Calculated properties

Crystal & Space group & Theory & Result & measured \\
\hline
Nb₄Mo₂C₃As₃ & C2/c & DFT (r2SCAN) & convex hull distance ΔE_hull 46 meV/atom; cohesion energy 6.24 eV per atom; N(EF) 0.49 per eV per atom; Sommerfeld parameter γ from the bare DOS at EF 13.8 mJ/(mol K²); density 8.14 g/cc & - \\
Sc₇Al & Fm3̄m & DFT (r2SCAN) & convex hull distance ΔE_hull 110 meV/atom; cohesion energy 4.01 eV per atom; N(EF) 0.85 per eV per atom; Sommerfeld parameter γ from the bare DOS at EF 16.00 mJ/(mol K²); density 3.02 g/cc & - \\
Ca₆Mg₂N & Fm3̄m & DFT (r2SCAN) & convex hull distance ΔE_hull 0.0 meV/atom; cohesion energy 2.66 eV per atom; N(EF) 0.62 per eV per atom; Sommerfeld parameter γ from the bare DOS at EF 13.05 mJ/(mol K²); density 1.83 g/cc & - \\
Ta₂As & Pnnm & DFT (r2SCAN) & convex hull distance ΔE_hull 11 meV/atom; cohesion energy 6.74 eV per atom; N(EF) 0.41 per eV per atom; Sommerfeld parameter γ from the bare DOS at EF 2.91 mJ/(mol K²); density 14.24 g/cc; E_form (SOC) -0.482 eV per atom & - \\
CrGeON & P4/nmm & r2SCAN+rVV10 & convex hull distance ΔE_hull 576 meV/atom; cohesion energy 4.54 eV per atom; N(EF) 0.17 per eV per atom; Sommerfeld parameter γ from the bare DOS at EF 1.56 mJ/(mol K²); density 4.93 g/cc & - \\
Bi₂O₃ & P2₁2₁2₁ & a learned potential, harmonic, on a structure that the potential relaxed and DFT didn't & ω_upper/ω_lower of the lowest phonon gap (MLIP, 1 if none) 1.05; ZPE (MLIP) 43.6 meV/atom; MLIP vibrational entropy S_vib at 298 K 152.0 J/(mol K) & Bi2O3 (monoclinic, P21/c): standard entropy 151 J/(mol K) \\
Ti2RuRh & Fm-3m & PET-OMAD-S (machine-learned potential) & lowest q = 0 optical phonon frequency ν_opt (minus sign if imaginary) 169.0 cm-1; orientation-averaged linear thermal expansion coefficient αL(300 K) 9.272 ppm/K; mode-averaged Grüneisen parameter at T = 300 K 2.041; Cp at 300 K 94.92 J/(mol K); S at 298.15 K 123.96 J/(mol K) & - \\
DyCu₄In & F4̄3m & DFT (r2SCAN) & convex hull distance ΔE_hull 0.0 meV/atom; N(EF) 0.04 per eV per atom; Sommerfeld parameter γ from the bare DOS at EF 0.60 mJ/(mol K²); density 9.61 g/cc & - \\